DFT results

Ti4MnGa3 (Pmm2) / DFT (r2SCAN) / unit cell volume: 127.0 Å³ / number of formula units Z: 1
SnSi3 (P-4m2) / DFT (PBE) / unit cell volume: 95.63 Å³ / number of atoms in the cell: 4